Calculated properties

Sr2SnS4 (space group Ama2) / r²SCAN / Eg at 300 K (r2SCAN+rVV10): 2.49 eV